Simulation summary

## Li₂Fe₃RuO₈ [P6₃mc]
r2SCAN+U results
unit cell volume: 286.2 Å³
number of formula units Z: 2

## B2 ScPt [Pm-3m]
SevenNet-l3i5 (machine-learned potential) results
unit cell volume (2 atoms): 36.13 Å³